DFT results

monoclinic Zn₈AlGa (C2/m)
functional: PBEsol
unit cell volume: 293.7 Å³
number of formula units Z: 2

Cs2AgMnCl5 (Pmn21)
functional: r2SCAN
unit cell volume: 575.6 Å³
number of atoms in the cell: 18